Calculated properties

r2SCAN run on Ba8Hf3Ta4O24 [I4/mmm] finished: unit-cell volume (78 atoms) = 1136 Å³
PET-MAD-S 1.6+D3(BJ) (machine-learned potential) run on MgCd2STe2 [P3m1] finished: cell volume (Z = 1) = 183.8 Å³
r2SCAN run on MgCd4SSe4 [Imm2] finished: unit cell volume (20 atoms) = 551.0 Å³
r2SCAN run on KCuO [I4/mmm] finished: volume of the conventional unit cell (24 atoms) = 469.0 Å³
r2SCAN run on SrPb5S6 [C2/m] finished: volume of the conventional unit cell = 644.8 Å³, number of formula units Z = 2, volume per atom = 26.87 Å³
PBEsol run on Zr2Ta2AgAu [P4mm] finished: conventional cell volume (Z = 1) = 111.8 Å³
MACE-MPA-0 (machine-learned potential) run on SnZrSi2O7 [C2] finished: unit-cell volume = 292.4 Å³, number of formula units Z = 2
MACE-MPA-0 (machine-learned potential) run on ZnSe (zinc selenide) [I4/m] finished: unit-cell volume = 450.9 Å³, number of atoms in the cell = 16
OFR2 run on LaPt2As [I-42d] finished: unit cell volume (16 atoms) = 385.0 Å³
LDA run on CsRbBr2I4 [R-3m] finished: cell volume V (hexagonal axes) = 872.4 Å³, number of formula units Z = 3
PBEsol run on scheelite calcium tungstate finished: unit cell volume = 308.3 Å³, number of atoms in the cell = 24
r2SCAN run on Li3La3Sb4 [R-3m] finished: unit cell volume (hexagonal axes) = 842.4 Å³, number of formula units Z = 3
rev-vdW-DF2 run on NbMoRu6 [P4/mmm] finished: unit cell volume (8 atoms) = 114.4 Å³
r2SCAN run on CuMnTeO6 [C2] finished: cell volume = 193.0 Å³, number of formula units Z = 2
r2SCAN run on Cu2HgS3 [Imm2] finished: cell volume = 236.9 Å³, number of atoms in the cell = 12
r2SCAN+U run on K5Co2F12 [P1] finished: unit cell volume (Z = 1) = 299.8 Å³, volume per atom = 15.78 Å³
r2SCAN+rVV10 run on Sr3As4O12Cl2 [R-3] finished: unit-cell volume (hexagonal axes) = 924.8 Å³, number of atoms in the cell = 63, volume per atom = 14.68 Å³
r2SCAN run on RbSc15O4 [P-6m2] finished: conventional cell volume = 414.2 Å³, number of formula units Z = 1
PBE run on YAlO3 (yttrium orthoaluminate) [I4/mcm] finished: conventional cell volume (Z = 4) = 206.0 Å³
PBEsol run on Ba3CaFe2O9 [P-3m1] (remark: not the ground state) finished: volume of the conventional unit cell = 192.4 Å³, number of atoms in the cell = 15
PBEsol run on Cu2SnSTe2 [Cmc2_1] finished: cell volume V = 599.0 Å³, number of atoms in the cell = 24
r2SCAN+U run on Sr3Ni2O5 [Immm] finished: unit-cell volume = 271.2 Å³, number of formula units Z = 2
PBEsol run on Ca2NbN3 [C2/c] finished: unit cell volume (Z = 8) = 737.2 Å³
PET-OMat-S (machine-learned potential) run on ScTaPd2Pb2 [R3m] finished: unit cell volume (hexagonal axes) = 395.7 Å³, number of formula units Z = 3